Computed values

When the Pt-Be compound PtBe in P4/mmm, tetragonal is calculated with PBE, the volume of the unit cell is 23.12 Å³, the number of atoms in the cell is 2 and the volume per atom is 11.56 Å³.
When thallium strontium bromide (TlSrBr3) in R3c, rhombohedral is calculated with r²SCAN+rVV10, the volume of the unit cell (hexagonal axes, 30 atoms) is 1137 Å³ and the volume per atom is 37.92 Å³.
When Pt2Mo-type VNi2 in Immm is calculated with r2SCAN, the volume of the unit cell (6 atoms) is 66.60 Å³.
We ran r2SCAN on Zr3B2N2 in R-3m, rhombohedral and found that its volume of the unit cell (hexagonal axes, 21 atoms) is 237.7 Å³.
We ran SevenNet-l3i5 (machine-learned potential) on RbHgAlF6 in P312 and found that its volume of the unit cell (Z = 1) is 165.4 Å³.
We ran PBEsol on scandium gallium oxide (ScGa3O6) in Cm, monoclinic (remark: doubtful) and found that its volume of the unit cell is 211.8 Å³ and its number of atoms in the cell is 20.
We ran r²SCAN+rVV10 on lithium lanthanum tin sulfide (LiLaSnS4) in Ama2, orthorhombic and found that its volume of the unit cell (Z = 4) is 659.7 Å³.
When manganese germanide (Mn3Ge) in Pmmn, orthorhombic is calculated with r2SCAN, the volume of the unit cell (Z = 2) is 109.1 Å³.
We ran r2SCAN on the Mo-Zn-Ga compound Mo4Zn5Ga5 in Cmmm, orthorhombic and found that its volume of the unit cell is 442.1 Å³, its number of formula units Z is 2 and its volume per atom is 15.79 Å³.
When hafnium zirconium titanium nitride (HfZr2TiN4) in Pmm2, orthorhombic is calculated with GAM, the volume of the unit cell is 92.32 Å³ and the number of formula units Z is 1.
When Zr2Ta2SiGe in Cmcm is calculated with r2SCAN, the volume of the unit cell is 441.4 Å³ and the number of atoms in the cell is 24.
When Ti3AlN in Cmcm is calculated with BEEF-vdW, the volume of the unit cell (Z = 4) is 279.5 Å³.